{"formula": "orthorhombic La2NiPt", "sg": "Amm2, orthorhombic", "xc": "r2SCAN", "interband ε2 (0.5 eV)": 38, "interband ε2 (0.75 eV)": 22, "interband ε2 (1 eV)": 14, "interband ε2 (1.25 eV)": 16, "interband ε2 (1.5 eV)": 22, "interband ε2 (2 eV)": 18}
{"formula": "rutile IrO2(100) on top of cubic CaO(100)", "xc": "r2SCAN+rVV10", "shortest distance across [Å]": 2.39, "interface dipole [eV]": 1.73}
{"formula": "tetragonal LiCuNiF6", "sg": "P42nm, tetragonal", "xc": "r2SCAN+U", "field gradient Vzz (Li) [×10²¹ V/m²]": 0.042, "field gradient's asymmetry (Li)": 0.76, "quadrupole coupling size (Li) [MHz]": 0.041, "highest NQR line (Li) [MHz]": 0.022, "field gradient Vzz (Cu) [×10²¹ V/m²]": 0.48, "field gradient's asymmetry (Cu)": 0.81}
{"formula": "hcp Ti", "case": "+1% biaxial strain parallel to (11-20)", "xc": "GFN1-xTB (tight binding)", "energy relative to the unstrained cell [meV/atom]": 3.821, "mean in-plane stress, positive in tension [GPa]": 2.342}
{"formula": "trigonal InGaSe2", "sg": "P3m1, trigonal", "case": "two-dimensional crystal, 2-layer slab", "xc": "r2SCAN+D3(BJ)", "surface electron affinity [eV]": 4.46}
{"formula": "monoclinic SnBiS", "sg": "C2/m, monoclinic", "case": "at a pressure of 6 GPa", "xc": "r2SCAN+rVV10", "lattice constant a [Å]": 14.89, "lattice constant b [Å]": 3.421, "lattice constant c [Å]": 6.993, "density [g/cm³]": 7.580, "mean distance to the nearest neighbour [Å]": 2.576, "shortest distance from Sn to its first shell of neighbours [Å]": 2.414}
{"formula": "orthorhombic Hf6NbZn5", "sg": "Immm, orthorhombic", "xc": "r2SCAN", "interband ε2 (3 eV)": 18, "interband ε2 (5 eV)": 7.0}
{"formula": "orthorhombic Ag2SnSiS4", "sg": "Pmn21, orthorhombic", "xc": "r2SCAN", "mean Bader basin volume (Ag) [Å³]": 21.5, "mean Bader basin volume (Sn) [Å³]": 24.9, "mean Bader basin volume (Si) [Å³]": 5.9, "mean Bader basin volume (S) [Å³]": 27.1}
{"formula": "RbTlOsF6", "sg": "P312", "xc": "r2SCAN shifted to the HSE06 gap", "calculated onset above band gap [eV]": 0.01, "onset of direct absorption at 10 per μm [eV]": 5.42, "direct absorption at 589 nm [per μm]": 0.00, "efficiency of an ideal solar cell 0.5 μm thick by direct absorption [%]": 4.5}
{"formula": "glassy B0.56La0.37Si0.07O0.93N0.4", "xc": "r2SCAN+rVV10", "remark": "a learned potential made the glass", "longitudinal speed of sound [km/s]": 4.96, "transverse speed of sound [km/s]": 2.41}
{"formula": "CuP10", "sg": "P-1", "case": "P vacancy, site 2i at 0.17 0.13 0.01", "xc": "r2SCAN+rVV10 with HSE06 band edges", "transition level above valence band (0/-1) [eV]": 0.43, "transition level below conduction band (0/-1) [eV]": 1.24}
{"formula": "triclinic (C4H4N2)(C6H2O2F4)", "sg": "P-1, triclinic", "xc": "r2SCAN+rVV10", "shear modulus [GPa]": 7.9, "Young's modulus [GPa]": 20.2, "Poisson ratio": 0.28, "density [g/cm³]": 1.82, "hydrostatic bulk modulus [GPa]": 14.5, "universal anisotropy index": 4.3}
{"formula": "tetragonal Ti4MoIn3", "sg": "P4/mmm, tetragonal", "xc": "r2SCAN", "plasma frequency [eV]": 2.56, "rms Fermi velocity [×10⁵ m/s]": 2.85, "resistivity times mean free path [×10⁻¹⁶ Ω m²]": 24.3, "lowest plasma frequency [eV]": 1.02, "highest plasma frequency [eV]": 3.05, "resistivity times mean free path along best axis [×10⁻¹⁶ Ω m²]": 17.8}
{"formula": "HfZr7Si10Se2", "sg": "Amm2", "xc": "r2SCAN", "energy above competing phases [meV/atom]": 8, "cohesive energy [eV/atom]": 5.83, "states at Fermi level [per eV per atom]": 0.27}
{"formula": "monoclinic Sr4PdBi2Sb2", "sg": "C2/m, monoclinic", "xc": "r2SCAN+rVV10", "quadrupole coupling size (Pd) [MHz]": 329, "highest NQR line (Pd) [MHz]": 97.2, "field gradient Vzz (Bi) [×10²¹ V/m²]": -105, "field gradient's asymmetry (Bi)": 0.08, "quadrupole coupling size (Bi) [MHz]": 1070, "highest NQR line (Bi) [MHz]": 178}
{"formula": "trigonal KNiInF6", "sg": "P-31c, trigonal", "xc": "r2SCAN+U", "distance to the next valence band of its spin [eV]": 0.00, "distance to the valence top of the other spin [eV]": 0.15}
{"formula": "monoclinic Ca4YO(BO3)3", "sg": "Cm, monoclinic", "xc": "r2SCAN", "distance to the next valence band [eV]": 0.15}
{"formula": "orthorhombic RbNaCe2S4", "sg": "Imma, orthorhombic", "xc": "r2SCAN+rVV10", "electron density of states mass [m_e]": 0.65, "effective density of conduction states at 300 K [per cm³]": 1.3e+19, "distance to the next conduction band of its spin [eV]": 0.01, "distance to the conduction bottom of the other spin [eV]": 0.19, "hole density of states mass [m_e]": 16, "effective density of valence states at 300 K [per cm³]": 1.5e+21}
{"formula": "Hg6S2Se3Te", "sg": "Pm", "xc": "Stillinger-Weber (force field)", "lowest optical phonon at the zone centre (negative if imaginary) [cm⁻¹]": 38.00}
{"formula": "monoclinic Sr2ZnAsN", "sg": "P21/m, monoclinic", "xc": "r2SCAN", "bulk modulus [GPa]": 56}
{"formula": "rhombohedral RbAg2InBr6", "sg": "R3, rhombohedral", "xc": "r2SCAN+rVV10", "energy above hull [meV/atom]": 51, "cohesive energy [eV/atom]": 2.81, "density [g/cm³]": 4.92}
{"formula": "monoclinic Sr2Zn2Sn", "sg": "C2/m, monoclinic", "xc": "r2SCAN", "remark": "metallic, and in good metals electrons carry most of the heat", "bulk over shear modulus": 1.46, "longitudinal sound speed [km/s]": 3.70, "transverse sound speed [km/s]": 2.21, "mean sound speed [km/s]": 2.45, "Debye temperature [K]": 239, "minimum lattice thermal conductivity [W/(m K)]": 0.49}
{"formula": "hexagonal CaCuAs", "sg": "P63/mmc, hexagonal", "case": "H interstitial, optimal growth conditions for forming the defect", "xc": "r2SCAN with HSE06 band edges", "formation energy with Fermi level at valence band top (charge 0) [eV]": 0.89, "formation energy with Fermi level at valence band top (charge -1) [eV]": 0.90}
{"formula": "orthorhombic CaCuIn3", "sg": "Pnma, orthorhombic", "xc": "r2SCAN", "mean Bader charge (Ca) [e]": 1.36, "mean Bader charge (Cu) [e]": -0.53, "mean Bader charge (In) [e]": -0.28}